* Ca3Cu2O4Br2 [I4/mmm]: mTASK DOS near EF (about ±0.4 eV) 0.123 states/eV per atom
* Cd3S7Zn4 [R3m, #160]: DFT-r2SCAN minimum optical phonon frequency ω_min at the Γ point (imaginary modes negative) 25.76 1/cm
* BaCe2S5Zn [I4/mcm, #140]: DFT-r2SCAN centre of gravity of the occupied Zn 3d states with respect to the top of the valence band -7.57 eV, sulfur 3p occupation number per atom 4.9, centre of gravity of the occupied S 3p states with respect to the top of the valence band -3.12 eV
* P2Sc3Te [P63/mmc, #194]: PBEsol with spin–orbit coupling a-axis resistivity at 300 K 12 μΩ cm, electrical resistivity along the c axis at 300 K 450 μΩ cm
* AgGe4La2Pd3 [P-4m2, #115]: DFT-r2SCAN wavelength at the reflectance minimum 390 nm, R at the reflectance dip 35 %
* La3N3Pd2Si2 [I4/mmm, #139], aluminum substitutional on silicon, sublattice concentration 1/10: DFT-HSE06 substitutional energy 0.16 eV
* GaLi3Rb2S4 [Ibam, #72]: DFT-r2SCAN formation energy relative to the convex hull 0.0 meV per atom, cohesive energy 3.52 eV per atom, ρ_calc 2.91 g/cm^3
* kermesite (OS2Sb2): r2SCAN with spin–orbit coupling Seebeck coefficient along the maximum-conductivity direction at zero doping and T = 900 K -761 uV/K, Seebeck coefficient α without doping (second most conductive axis, T = 900 K) 210 uV/K, undoped Seebeck coefficient along the third-best conducting direction at 900 K 763 uV/K